[r2SCAN+rVV10] tetragonal Ti5Te4(110)/B3 beryllium telluride (110) interface: d_min (film–substrate) = 3.36 Å, interface dipole = 0.149 eV
[r2SCAN+rVV10] tetragonal AlInP2(001) [zincblende (100)]/tetragonal zinc silicon arsenide (100) interface, lattice match 4: closest approach of atoms across the junction = 2.32 Å, interface dipole = 0.38 eV